Simulation summary

r2SCAN gives NdAu₂Si₂ (space group No. 139) a bulk modulus of 123 GPa. HISS+SOC predicts that the (010) surface of Ag2TeS3 (space group Cc) (17.0 Å film) (remark: doubtful: it includes the strain energy of another functional's geometry) has a surface energy of 0.3 J/m². r2SCAN gives Y2Ru3Ga (space group R-3m) a magnetisation of 0.22 T and a spin polarisation at Fermi level of 15 %. r2SCAN gives FeNiPt (space group No. 38) a bulk modulus of 213 GPa. HSE06 gives ordered Sn₀.₇₅Ge₀.₂₅O₂ (space group No. 71) (-2.4% (001) biaxial strain, out-of-plane dimension fixed) an onset of strong absorption (10 per μm) of 5.755 eV, a reflectance at 589 nm of 8.885 %, a refractive index at 589 nm of 1.849, an extinction coefficient at 589 nm of 0.000, a refractive index at 193 nm of 2.048 and an extinction coefficient at 193 nm of 0.206. DSH predicts that Y-site Sn in YAlO₃ perovskite (substitution level 1/8) has a theoretical widest gap near the Fermi level of 3.037 eV, a theoretical gap between filled and empty levels of 2.340 eV, a net spin moment of the cell of 1 μB and a largest spin moment on one atom of 0.451 μB. r2SCAN gives SrAlGe (space group No. 187) a quadrupole coupling size (Al) of 0.492 MHz, a highest NQR line (Al) of 0.148 MHz, a field gradient Vzz (Ge) of -0.67 ×10²¹ V/m², a field gradient's asymmetry (Ge) of 0.00, a quadrupole coupling size (Ge) of 3.16 MHz and a highest NQR line (Ge) of 0.527 MHz. r2SCAN gives SrZrSb₂O₈ (space group No. 65) (remark: doubtful: two programs disagree under PBEsol) a formation energy of -2.3 eV per atom.